Calculated properties

Q: What does r²SCAN give for ZrPt₂Al₄ in Pnma?
A: The plasma frequency is 3.43 eV, the rms Fermi velocity is 4.23 ×10⁵ m/s, the resistivity times mean free path is 19.2 ×10⁻¹⁶ Ω m², the lowest plasma frequency is 1.62 eV, the highest plasma frequency is 5.19 eV and the resistivity times mean free path along best axis is 9.12 ×10⁻¹⁶ Ω m².

Q: What does r²SCAN give for Y₃HgCd₃Ga₂ in P-62m?
A: The plasma frequency is 2.82 eV, the rms Fermi velocity is 4.66 ×10⁵ m/s, the resistivity times mean free path is 31.2 ×10⁻¹⁶ Ω m², the lowest plasma frequency is 2.47 eV, the highest plasma frequency is 3.41 eV and the resistivity times mean free path along best axis is 22.6 ×10⁻¹⁶ Ω m².

Task: estimate the r²SCAN result for TaC/GaAs (001).
Answer: interface energy 1.44 J/m²

Task: estimate the r²SCAN+rVV10 result for the (001) Ta₃S₂ surface in I4/mmm.
Answer: work function 3.89 eV

Q: What does r²SCAN+rVV10 with HSE06 band edges give for a S vacancy in GeAsS in Pnna (remark: further charges may be stable)?
A: The zero phonon line (hole capture at charge -1) is 1.81 eV, the relaxation energy (hole capture at charge -1) is 0.22 eV, the mean phonon energy (hole capture at charge -1) is 21 meV, the lower bound on the Huang Rhys factor (hole capture at charge -1) is 10.4, the classical barrier to nonradiative capture (hole capture at charge -1) is 2.81 eV and the emission peak if radiative (hole capture at charge -1) is 1.59 eV.

Q: What does the Bethe-Salpeter equation (on r²SCAN's bands) give for NOF in P2₁2₁2₁?
A: The binding energy of the lowest singlet exciton by the Bethe-Salpeter equation is 4.702 eV, the height of the first bright exciton above the lowest singlet is 2448 meV, the separation of the lowest singlet from the first that isn't dark is 0.000 meV, the total oscillator strength of the first bright exciton is 0.23 per nm³, the best-polarised oscillator strength of the first bright exciton is 0.7 per nm³ and the height of the lowest singlet exciton above the lowest triplet is 889.6 meV.

Q: What does r²SCAN give for La4RuRh2 in C2/m?
A: The calculated band gap is 0.00 eV.

Task: estimate the r²SCAN+rVV10 result for TaSb₃S₈ in R-3m.
Answer: resistivity times mean free path along worst axis 377 ×10⁻¹⁶ Ω m²

Q: What does r²SCAN give for ScRhP in Pnma?
A: The unscreened plasma energy of free electrons is 2.92 eV, the least unscreened plasma energy over polarisations is 2.06 eV, the lowest plasmon is 20.07 eV, the sunlight absorbed by an opaque piece is 52 %, the daylight through a 10 nm film is 27 % and the width of hyperbolic range is 0.00 eV.

Q: What does r²SCAN give for the (210) TiPtSi surface in Pnma (Si-terminated, with Ti beneath)?
A: The tensile surface stress averaged over directions is 2.7 N/m.

Task: estimate the r²SCAN result for Bi₃InS₆ in Cmc2₁.
Answer: powder d 23.9 pm/V, largest d with pump and harmonic polarised alike 51.2 pm/V and Miller ratio 0.022 pm/V

Q: What does r²SCAN give for BaIn2O4 in P6322?
A: The mean electronic relative permittivity is 3.700 and the long-wavelength refractive index (mean over directions) is 1.923.

Q: What does r²SCAN+U+rVV10 give for CoSnNbO6 in Pnc2?
A: The net magnetic moment is 0.00 μB/atom.

Task: estimate the r²SCAN + spin-orbit coupling result for Hf₅Fe₃ in P4/mmm.
Answer: magnetic anisotropy constant 7.27 MJ/m³, magnetic hardness parameter 9.38, bound on the energy product 21 kJ/m³ and spin magnetisation 0.32 T

Q: What does r²SCAN give for the (010) surface of La3AlC in Imma?
A: The surface energy is 0.77 J/m2.

Task: estimate the BEEF-vdW result for LaCuSb2 in P4/nmm (remark: doubtful).
Answer: density of states within about 0.2 eV of the Fermi level 0.364 states/eV per atom

Q: What does PBEsol give for VMn₈ in I4/mmm?
A: The density is 8.440 g/cm³, the mean distance to the nearest neighbour is 2.397 Å, the lattice constant a is 8.327 Å, the lattice constant c is 2.783 Å and the mean distance from the Mn site to its 8 nearest neighbours is 2.406 Å.

Task: estimate the r²SCAN result for Ti2NbAl in Cmcm.
Answer: quadrupole coupling size (Nb) 14.7 MHz, highest NQR line (Nb) 2.33 MHz, field gradient Vzz (Al) 0.13 ×10²¹ V/m², field gradient's asymmetry (Al) 0.99, quadrupole coupling size (Al) 0.470 MHz and highest NQR line (Al) 0.125 MHz

Q: What does r²SCAN + spin-orbit coupling give for half-Heusler TaRhSn (remark: The undoped crystal's own electrons and holes change the coefficient by 10 μV/K or more up to 10¹⁸ per cm³ at 900 K, and the second set's often at heavier doping and lower temperature too. Those values hang on the gap, and on giving electrons and holes the same relaxation time. HSE06 gives these bands a gap of 1.45 eV)?
A: The undoped conductivity over relaxation time (600 K) is 0.00024 ×10¹⁸ per Ω m s and the undoped conductivity over relaxation time (900 K) is 0.018 ×10¹⁸ per Ω m s.

Q: What does r²SCAN+rVV10 give for chalcopyrite In₀.₅Al₀.₅As in I-42d (for T = 300 K)?
A: The frequency below which heat is carried (50%) is 38 cm-1 and the frequency below which heat is carried (90%) is 95 cm-1.

Task: estimate the r²SCAN result for CaMg₄Pt₂ in P4₂/mnm.
Answer: mean Bader basin volume (Ca) 15.1 Å³, mean Bader basin volume (Mg) 7.5 Å³ and mean Bader basin volume (Pt) 49.4 Å³

Task: estimate the r²SCAN result for ordered In₀.₇₅Ga₀.₂₅As in I4/mmm (at a pressure of 2 GPa).
Answer: lattice constant a 5.569 Å, lattice constant c 11.10 Å, density 6.886 g/cm³, mean distance to the nearest neighbour 2.723 Å, shortest distance from Ga to its first shell of neighbours 2.633 Å and longest distance from Ga to its first shell of neighbours 2.784 Å

Q: What does r²SCAN+rVV10 give for Ba₃LaN₂Br in R3m?
A: The mass that the first step takes up as Mg is 5.5 %.

Task: estimate the r²SCAN result for ordered Zr₁.₅Ti₀.₅As in Immm.
Answer: electrons per atom (filled shells, Zr 4d) 3.2, band centre from the Fermi level (filled shells, Zr 4d) -2.21 eV, electrons per atom (filled shells, Ti 3d) 3.0, band centre from the Fermi level (filled shells, Ti 3d) -1.57 eV, electrons per atom (filled shells, As 4s) 1.5 and band centre from the Fermi level (filled shells, As 4s) -12.07 eV